First-principles data

* Zn2VN3 (#36), wavelength: 405, thickness: 400, diameter: 20, bias: 0.8, gap: HSE06, bands: semilocal, electron mobility: 15: HSE06, without spin-orbit coupling (remark: with an input set by hand) calculated band gap in the photodiode 2.35 eV